| Crystal | Space group | Functional | Result |
|---|---|---|---|
| NbNi | No. 123 | mBEEF | cell volume 27.55 Å³; number of atoms in the cell 2 |
| Cs2NbF6 | No. 164 | PET-MAD-S 1.6 (machine-learned potential) | conventional cell volume (9 atoms) 170.7 Å³ |
| In4TeSeS2 | No. 160 | r2SCAN+D3(BJ) | unit-cell volume (hexagonal axes) 707.3 Å³; number of formula units Z 3 |
| SrAuSb | No. 187 | BEEF-vdW | cell volume V 267.2 Å³; number of atoms in the cell 9 |
| Cs2FBr | No. 127 | DFT (LDA) | unit cell volume (8 atoms) 251.9 Å³; volume per atom 31.48 Å³ |
| GaSbP6 | No. 160 | DFT-PBEsol | unit-cell volume (hexagonal axes) 449.2 Å³; number of atoms in the cell 24; volume per atom 18.72 Å³ |
| Ge3Si3N8 | No. 6 | DFT-PBE | volume of the conventional unit cell 162.7 Å³; number of atoms in the cell 14 |
| Al2GaN3 | No. 164 | DFT (LDA) | unit cell volume 50.82 Å³; number of atoms in the cell 6 |
| MnFeCo3Pt3 | R-3m | WC | volume of the unit cell (hexagonal axes) 309.2 Å³; number of atoms in the cell 24 |
| Ag2HgGeTeSSe2 | No. 1 | HISS | cell volume V (8 atoms) 214.1 Å³ |
| K2BeO2 | No. 139 | DFT-PBEsol | cell volume V (Z = 2) 177.7 Å³; volume per atom 17.77 Å³ |
| 4H-BaMnO3 | - | r2SCAN+U | volume of the conventional unit cell (Z = 4) 254.8 Å³ |
| In10AlGaN12 | No. 121 | GFN1-xTB (tight binding) | unit cell volume (Z = 2) 790.1 Å³ |
| IrOS | No. 65 | vdW-DF-C09 | unit cell volume 163.4 Å³; number of formula units Z 4 |
| Nb2W2S7Te | No. 156 | GFN1-xTB (tight binding) | cell volume V (12 atoms) 198.9 Å³ |
| YNi3Si2 | No. 74 | DFT-r2SCAN | cell volume V (Z = 4) 330.0 Å³ |
| C18H13NO | No. 15 | r2SCAN+rVV10 | unit cell volume (132 atoms) 1225 Å³ |
| Mo2Al | No. 194 | SevenNet-l3i5 (machine-learned potential) | cell volume V (6 atoms) 92.49 Å³; volume per atom 15.42 Å³ |
| Hg3ZnTe4 | No. 38 | MACE-MPA-0+D3(BJ) (machine-learned potential) | cell volume 536.6 Å³; number of atoms in the cell 16 |
| SrI2 | No. 62 | MACE-MPA-0 (machine-learned potential) | unit cell volume (12 atoms) 539.9 Å³ |
| NaAu4Sb2 | R-3m | DFT-PBE | cell volume (hexagonal axes) 491.9 Å³; number of formula units Z 3; volume per atom 23.42 Å³ |
| CaAl2HfO6 | No. 44 | DFT-PBE | conventional cell volume (Z = 2) 204.0 Å³; volume per atom 10.20 Å³ |
| PbSi3CGe3 | No. 160 | DFT-r2SCAN | conventional cell volume (hexagonal axes, Z = 3) 495.0 Å³ |
| Hf2InN | R3m | PET-OMat-S (machine-learned potential) | unit-cell volume (hexagonal axes) 203.6 Å³; number of formula units Z 3 |